First-principles data

| compound | space group | theory | remark | bulk elastic modulus [GPa] |
|---|---|---|---|---|
| LaMnTiGe2 | I-4m2 | DFT-r2SCAN | doubtful | 85 |